Calculated properties

At the r2SCAN level, Ir2 O6 Y1 (P-31m, trigonal) shows a unit cell volume of 112.1 Å³, a number of atoms in the cell of 9 and a volume per atom of 12.46 Å³. According to r2SCAN+rVV10, Hg3 In6 P7 Se2 (Imm2, orthorhombic) has a volume of the conventional unit cell (Z = 2) of 937.8 Å³. According to r2SCAN+rVV10, SiGe3O8 (P2/m) has a cell volume V of 106.4 Å³ and a number of atoms in the cell of 12. At the PBEsol level, wurtzite CdSe shows a unit cell volume (Z = 2) of 113.0 Å³ and a volume per atom of 28.25 Å³. At the rev-vdW-DF2 level, Nb2TiSnS8 (P-1) shows a unit cell volume (Z = 1) of 249.4 Å³. At the r2SCAN level, zinc-blende InP shows a cell volume V of 206.1 Å³ and a number of formula units Z of 4. At the r2SCAN level, Mn1 Si1 Zr1 (Pnma, orthorhombic) shows a conventional cell volume of 194.9 Å³ and a number of atoms in the cell of 12. At the PBEsol level, MoMn2B4 (Immm) shows a cell volume V of 116.8 Å³ and a number of formula units Z of 2. At the r2SCAN+rVV10 level, IrTeI (P3m1) shows a unit cell volume of 83.67 Å³, a number of atoms in the cell of 3 and a volume per atom of 27.89 Å³. According to r2SCAN, Cs2Ni2O3 (I4/mmm) has a unit cell volume of 401.2 Å³ and a number of formula units Z of 2. At the r2SCAN level, Au1 In1 O4 Zn2 (R3m, rhombohedral) shows a unit cell volume (hexagonal axes, Z = 3) of 317.3 Å³ and a volume per atom of 13.22 Å³. According to r2SCAN, Mo1 Nb17 O36 Ti6 (P1, triclinic) has a cell volume V of 782.4 Å³, a number of formula units Z of 1 and a volume per atom of 13.04 Å³. According to r2SCANh, double perovskite Ba2EuSbO6 has a unit cell volume of 611.2 Å³, a number of formula units Z of 4 and a volume per atom of 15.28 Å³. According to r2SCAN, Nb1 O8 Ta1 V1 W1 (Imm2, orthorhombic) has a unit-cell volume (Z = 2) of 264.9 Å³. According to HSE06+D3, As4 Cd1 In2 Sn1 (I-42m, tetragonal) has a volume of the unit cell (Z = 2) of 435.7 Å³. At the rev-vdW-DF2 level, O (P42/mnm, tetragonal) shows a cell volume of 70.95 Å³ and a number of atoms in the cell of 4.